DFT results

Sc4CTe2S (P2/m)
functional: r2SCAN meta-GGA
Sc 3d partial density of states at the Fermi level per eV per Sc atom: 0.67
C 2p partial density of states at the Fermi level per eV per C atom: 0.057
Te 5s partial density of states at the Fermi level per eV per Te atom: 0.004
Te 5p partial density of states at the Fermi level per eV per Te atom: 0.088
S 3p partial density of states at the Fermi level per eV per S atom: 0.035

Ta2Nb4Si3C3 (C2/c)
functional: r2SCAN meta-GGA
Ta 5d partial density of states at the Fermi level per eV per Ta atom: 0.36
Nb 4d partial density of states at the Fermi level per eV per Nb atom: 0.43
Si 3p partial density of states at the Fermi level per eV per Si atom: 0.21
C 2p partial density of states at the Fermi level per eV per C atom: 0.086

BaPtSi2 (R-3m)
functional: r2SCAN meta-GGA
Ba 5d partial density of states at the Fermi level per eV per Ba atom: 0.41
Pt 5d partial density of states at the Fermi level per eV per Pt atom: 0.15
Si 3p partial density of states at the Fermi level per eV per Si atom: 0.29

YHfRu2 (P4/mmm)
functional: r2SCAN meta-GGA
Y 4d partial density of states at the Fermi level per eV per Y atom: 0.23
Hf 5d partial density of states at the Fermi level per eV per Hf atom: 0.30
Ru 4d partial density of states at the Fermi level per eV per Ru atom: 0.29

Zr3Ru2Zn (P4/mmm)
functional: r2SCAN meta-GGA
Zr 4d partial density of states at the Fermi level per eV per Zr atom: 0.25
Ru 4d partial density of states at the Fermi level per eV per Ru atom: 0.16
Zn 3d partial density of states at the Fermi level per eV per Zn atom: 0.006

CuInCrTe3 (P21/m)
functional: r2SCAN+rVV10
Cu 3d partial density of states at the Fermi level per eV per Cu atom: 0.21
In 5s partial density of states at the Fermi level per eV per In atom: 0.18
In 5p partial density of states at the Fermi level per eV per In atom: 0.060
Cr 3d partial density of states at the Fermi level per eV per Cr atom: 0.24
Te 5s partial density of states at the Fermi level per eV per Te atom: 0.008
Te 5p partial density of states at the Fermi level per eV per Te atom: 0.40

Mn2TaSi (Fm-3m)
functional: r2SCAN meta-GGA
Mn 3d partial density of states at the Fermi level per eV per Mn atom: 1.19
Ta 5d partial density of states at the Fermi level per eV per Ta atom: 0.034
Si 3p partial density of states at the Fermi level per eV per Si atom: 0.050

Ta3WSe2S6 (Imm2)
functional: r2SCAN+rVV10
Ta 5d partial density of states at the Fermi level per eV per Ta atom: 0.51
W 5d partial density of states at the Fermi level per eV per W atom: 0.59
Se 4p partial density of states at the Fermi level per eV per Se atom: 0.089
S 3p partial density of states at the Fermi level per eV per S atom: 0.087

Zr8Rh3Ag (P4/mmm)
functional: r2SCAN meta-GGA
Zr 4d partial density of states at the Fermi level per eV per Zr atom: 0.57
Rh 4d partial density of states at the Fermi level per eV per Rh atom: 0.59
Ag 4d partial density of states at the Fermi level per eV per Ag atom: 0.047

ScTi2Al (Cmcm)
functional: r2SCAN meta-GGA
Sc 3d partial density of states at the Fermi level per eV per Sc atom: 0.70
Ti 3d partial density of states at the Fermi level per eV per Ti atom: 0.84
Al 3p partial density of states at the Fermi level per eV per Al atom: 0.35

Zr6CO (R32)
functional: r2SCAN meta-GGA
Zr 4d partial density of states at the Fermi level per eV per Zr atom: 1.01
C 2p partial density of states at the Fermi level per eV per C atom: 0.22
O 2p partial density of states at the Fermi level per eV per O atom: 0.050

Pd3Au3In (R-3m)
functional: r2SCAN meta-GGA
Pd 4d partial density of states at the Fermi level per eV per Pd atom: 0.24
Au 5d partial density of states at the Fermi level per eV per Au atom: 0.081
In 5s partial density of states at the Fermi level per eV per In atom: 0.095
In 5p partial density of states at the Fermi level per eV per In atom: 0.28